First-principles data

Within r2SCAN, FeHPd5 in Cm, no. 8 is found to have a density of 10.84 g/cm³, an energy above competing phases of 52 meV/atom, a cohesive energy of 4.01 eV/atom and a states at Fermi level of 0.44 per eV per atom.